* LaRuSbO (P4/nmm): r2SCAN absorption of a small sphere in water (400 to 700 nm) 17 μm²/μm³, absorption of a small sphere in water (700 to 1350 nm) 2.9 μm²/μm³